First-principles data

[SCAN+rVV10] ordered Al1.5In0.5S3 (Cm, no. 8), +1% (001) biaxial strain: calculated band-gap energy = 2.9 eV